Calculated properties

r2SCAN+rVV10 gives fcc Pb(111)/orthorhombic CaCl₂(010), lattice match 3 a shortest distance across the interface of 3.43 Å and an interface dipole of -0.705 eV.
r²SCAN gives BiIrO₄ (#15) a fractional change in magnetic moment per fractional change in volume of 0.48 and a bulk modulus under hydrostatic loading of 96.0 GPa.
r2SCAN+rVV10 with HSE06 band edges predicts that the point defect Al_Ge in gamma-Sr₂GeSe₄ (in the growth regime where the defect forms most readily) has a formation energy at the VBM for charge state +1 of 1.10 eV, a formation energy at the VBM for charge state 0 of 1.16 eV and a formation energy at the VBM for charge state -1 of 1.83 eV.
r²SCAN gives ordered Mg₀.₅Zn₀.₅Se₀.₅S₀.₅ (#160) a Mg-site V_zz of 0.39 ×10²¹ V/m², a Mg-site field-gradient asymmetry parameter of 0.00, a Mg NQCC (absolute value) of 1.89 MHz, a highest pure quadrupole resonance frequency of magnesium of 0.567 MHz, a Zn-site V_zz of -0.85 ×10²¹ V/m² and a Zn-site field-gradient asymmetry parameter of 0.00.
r²SCAN predicts that Zr₂Pd₂InSb (#122) has an ab-plane effective electron mass of 0.64 mₑ and a conduction-band effective mass along c of 0.59 mₑ.
r2SCAN+rVV10 gives ordered Sr₃Sb₁.₅As₀.₅ (#14) a formation energy of -1.22 eV/atom.
r²SCAN predicts that Sr₄ZnIn (#123) (uniaxial [001] strain of +2.4%) has a wavenumber of the lowest-lying optical phonon at the Brillouin zone centre (negative if imaginary) of 31.06 1/cm.
r²SCAN gives Co₁₃Ga₃ (#38) an atomic volume of 11.3 Å^3/atom.